## Sc3La (P-6m2)
r2SCAN results
magnetic moment: 0.00 μB/formula unit

## CdPt2Fe (P4/mmm)
SOGGA results
remark: other calculations of this phase find no net moment
total magnetic moment: 3.49 μB/formula unit